Calculated properties

When trigonal In3PAsSb (P3m1, trigonal) is calculated with PET-OMAD-S (machine-learned potential) (remark: without LO-TO splitting), the highest optical phonon frequency at Γ is 301 cm^-1.
When rock-salt niobium monocarbide (+2.25% axial strain along [111] at fixed cross-section) is calculated with MEAM (force field) (remark: without LO-TO splitting), the highest optical phonon frequency at Γ is 530 cm^-1. Measurements on unstrained NbC (Fm-3m) find a zone-centre TO phonon of 17 THz (zone-centre optical mode, TO and LO not distinguished).